Calculated properties

1. CaGeO3 perovskite (space group Pnma), at 600 K: DFT (r2SCAN) κph ∥ a 4.7 W/m-K, lattice thermal conductivity along [010] 4.9 W/m-K, κL along c 4.5 W/m-K
2. ScAlB4 (space group Cmmm): r2SCAN+rVV10 surface energy of the most stable facet and termination 2.13 J/m², WF of the most easily formed facet in its most stable termination 4.42 eV
3. LiCuF4 (space group C2/m): hybrid DFT (HSE06) calculated Eg^dir 3.50 eV, calculated Eg (with SOC) 3.26 eV
4. In7P5As2 (space group I-4m2), Ga replacing In (GaIn) (site 2 of 4), substituted fraction x = 1/14: DFT (r2SCAN) substitution energy E_sub -0.1 eV
5. RbLuPo2 (space group R-3m): r2SCAN shifted to the HSE06 gap + spin-orbit coupling RI at 589 nm (polarization ⊥ c) 4.16, real part of the refractive index for E ∥ c at 589 nm 3.21
6. Sc2Ni3Si2 (space group Pbam): DFT (r2SCAN) mean atomic volume 14 Å³ per atom
7. MnFe3PtNi (space group Pmm2): DFT (PBEsol) (remark: doubtful) net magnetization 0.9 Bohr magnetons per atom
8. CdIn2GeAs4 (space group I-42m): hybrid DFT (HSE06) calculated band gap Eg 0.5 eV